DFT results

Q: What does DFT-r2SCAN give for MgZr2 in I4/mmm, tetragonal?
A: The average net Bader charge per Mg atom is 1.02 e and the average net Bader charge per Zr atom is -0.45 e.

Q: What does DFT-r2SCAN give for Fe4Ir2AlSi in P-4m2, tetragonal?
A: The average net Bader charge per Fe atom is 0.29 e, the average net Bader charge per Ir atom is -1.94 e, the average net Bader charge per Al atom is 2.07 e and the average net Bader charge per Si atom is 0.66 e.

Q: What does r2SCAN+rVV10 give for RbZn2InBr6 in C2/c?
A: The average net Bader charge per Rb atom is 0.85 e, the average net Bader charge per Zn atom is 1.03 e, the average net Bader charge per In atom is 0.70 e and the average net Bader charge per Br atom is -0.60 e.

Q: What does DFT-r2SCAN give for ScHfPtCu in F-43m, cubic?
A: The average net Bader charge per Sc atom is 1.62 e, the average net Bader charge per Hf atom is 1.63 e, the average net Bader charge per Pt atom is -2.33 e and the average net Bader charge per Cu atom is -0.92 e.

Task: estimate the DFT-r2SCAN result for FeZn5 in Cmmm, orthorhombic.
Answer: average net Bader charge per Fe atom 0.11 e and average net Bader charge per Zn atom -0.02 e

Q: What does r2SCAN+rVV10 give for Na2Ce2US6 in C2/m, monoclinic?
A: The average net Bader charge per Na atom is 0.87 e, the average net Bader charge per Ce atom is 1.87 e, the average net Bader charge per U atom is 2.13 e and the average net Bader charge per S atom is -1.27 e.

Q: What does DFT-r2SCAN give for LaY5Au4 in P4/mmm, tetragonal?
A: The average net Bader charge per La atom is -0.26 e, the average net Bader charge per Y atom is 1.53 e and the average net Bader charge per Au atom is -1.85 e.

Task: estimate the r2SCAN+rVV10 result for BaRhBiAs in P4/nmm.
Answer: average net Bader charge per Ba atom 1.27 e, average net Bader charge per Rh atom -0.31 e, average net Bader charge per Bi atom -0.52 e and average net Bader charge per As atom -0.45 e

Task: estimate the DFT-r2SCAN result for C14 TaCr2.
Answer: average net Bader charge per Ta atom 0.72 e and average net Bader charge per Cr atom -0.36 e

Q: What does DFT-r2SCAN give for RbP3O8 in P-3?
A: The average net Bader charge per Rb atom is 0.91 e, the average net Bader charge per P atom is 3.89 e and the average net Bader charge per O atom is -1.57 e.

Q: What does DFT-r2SCAN give for Sr2LaMg2In2 in R-3m, rhombohedral?
A: The average net Bader charge per Sr atom is 1.04 e, the average net Bader charge per La atom is 1.11 e, the average net Bader charge per Mg atom is 1.17 e and the average net Bader charge per In atom is -2.77 e.

Task: estimate the DFT-r2SCAN result for SrRh3P2 in C2/m.
Answer: average net Bader charge per Sr atom 1.36 e, average net Bader charge per Rh atom -0.21 e and average net Bader charge per P atom -0.37 e

Task: estimate the DFT-r2SCAN result for LaPd4Bi in F-43m, cubic.
Answer: average net Bader charge per La atom 1.54 e, average net Bader charge per Pd atom -0.42 e and average net Bader charge per Bi atom 0.12 e

Task: estimate the DFT-r2SCAN result for MoNi4Pd3 in I4/mmm.
Answer: average net Bader charge per Mo atom 0.87 e, average net Bader charge per Ni atom 0.04 e and average net Bader charge per Pd atom -0.34 e

Task: estimate the DFT-r2SCAN result for SrGdAl3O7 in Cmm2, orthorhombic.
Answer: average net Bader charge per Sr atom 1.65 e, average net Bader charge per Gd atom 2.23 e, average net Bader charge per Al atom 2.55 e and average net Bader charge per O atom -1.65 e

Task: estimate the DFT-r2SCAN result for La3AgGa in Cmcm.
Answer: average net Bader charge per La atom 0.91 e, average net Bader charge per Ag atom -1.24 e and average net Bader charge per Ga atom -1.49 e